DFT results

Task: estimate the PBEsol+D3 result for ordered BeBr0.5Cl1.5 in Cm.
Answer: cell volume V 263.3 Å³, number of atoms in the cell 12 and volume per atom 21.95 Å³

Q: What does PET-OMat-S (machine-learned potential) give for Ge2Si3 in R3m?
A: The volume of the conventional unit cell (hexagonal axes) is 648.4 Å³, the number of formula units Z is 6 and the volume per atom is 21.61 Å³.